Computed values

PBEsol+D3 run on ordered Cd0.5Hg0.5S0.5Te0.5 [R3m, no. 160] finished: volume of the unit cell (hexagonal axes) = 346.0 Å³, number of atoms in the cell = 12
r²SCAN+rVV10 run on Cu2PSe4F [P-1, no. 2] finished: unit-cell volume = 673.9 Å³, number of formula units Z = 4
r²SCAN+D3(BJ)-ATM run on Y2MoNbSi2 [P-4m2, no. 115] finished: unit cell volume = 119.4 Å³, number of formula units Z = 1, volume per atom = 19.90 Å³
HSE03+SOC run on RuCu2Al3 [P-3m1, no. 164] finished: cell volume V = 79.02 Å³, number of atoms in the cell = 6
r²SCAN run on CuS (copper(II) sulfide) [R-3m, no. 166] finished: cell volume (hexagonal axes) = 819.4 Å³, number of formula units Z = 24
r²SCAN run on PdUS2 [P21/c, no. 14] finished: unit cell volume (Z = 4) = 313.0 Å³
optB88-vdW run on In4N3P [P-43m, no. 215] finished: conventional cell volume (Z = 1) = 146.4 Å³, volume per atom = 18.30 Å³
r²SCAN run on ordered Ga0.75Al1.25O3 [R3, no. 146] finished: cell volume (hexagonal axes, 60 atoms) = 535.2 Å³
PBE+D3(BJ) run on SiS2-type beryllium bromide finished: unit cell volume (Z = 4) = 315.5 Å³, volume per atom = 26.29 Å³
r²SCAN+D3(BJ) run on CsK2AsO4 [I-42m, no. 121] finished: unit cell volume = 316.0 Å³, number of formula units Z = 2
PET-MAD-S 1.6 (machine-learned potential) run on Ti2TaCu6 [P6/mmm, no. 191] finished: conventional cell volume (9 atoms) = 119.5 Å³, volume per atom = 13.28 Å³
r²SCAN run on Ag2MnGeS4 [I-42m, no. 121] finished: unit cell volume (Z = 2) = 353.4 Å³, volume per atom = 22.09 Å³
r²SCAN run on HfIrB [Pnma, no. 62] finished: unit cell volume (Z = 4) = 161.0 Å³
r²SCAN+D3(BJ)-ATM run on Sc4AgAl3 [I4/mmm, no. 139] finished: unit-cell volume (Z = 2) = 309.6 Å³, volume per atom = 19.35 Å³
r²SCAN run on Li3TaMoN4 [R3m, no. 160] finished: volume of the conventional unit cell (hexagonal axes) = 257.9 Å³, number of formula units Z = 3
r²SCAN run on Al3PAsSb [Cm, no. 8] finished: unit-cell volume (Z = 2) = 288.2 Å³, volume per atom = 24.01 Å³